Computed values

Compound  Space group  Case  Functional  Frequency below which heat is carried (50%) [cm-1]  Frequency below which heat is carried (90%) [cm-1]
CaGa2Te4  Cccm  at 300 K  r²SCAN+rVV10  33  91
Cs3GdSb2O6  P-3m1  calculated at 300 K  DFT-r2SCAN  35  100
Ba3Zr2TiO9 (barium zirconium titanium oxide)  P-3m1  calculated at 600 K  DFT-r2SCAN  101  275
Mg3MnO4  Pmmm  at 600 K  r²SCAN+U  95  329
CsLaZnTe3 (cesium lanthanum zinc telluride)  Cmcm  calculated at 300 K  r²SCAN+rVV10  30  87
BaSm2PdO5  P4/mbm  at 300 K  DFT-r2SCAN  61  275
AgPdF3 (silver palladium fluoride)  P2_1/m  calculated at 300 K  DFT-r2SCAN  51  363
Cs2Ag2HfS4 (cesium silver hafnium sulfide)  C222  calculated at 300 K  r²SCAN+rVV10  29  92
ZnAu2O4 (zinc gold oxide)  I4_1/amd  calculated at 600 K  DFT-r2SCAN  59  177
Rb2LiAsO4  Cmc21  at 300 K  DFT-r2SCAN  43  147
AgAuGa2Te4 (silver gold gallium telluride)  I-4  calculated at 300 K  r²SCAN+rVV10  32  78
Ag2AlBO4  I-4  at 600 K  DFT-r2SCAN  125  443
NaAg3O2 (sodium silver oxide)  Ibam  calculated at 300 K  DFT-r2SCAN  45  147
Heusler Co2MnSi  Fm-3m  calculated at 300 K  DFT-r2SCAN  156  280
MoAl12  Im-3  at 600 K  DFT-r2SCAN  92  253
HgIr2S4 (mercury iridium sulfide)  Fd-3m  calculated at 300 K  DFT-r2SCAN  39  156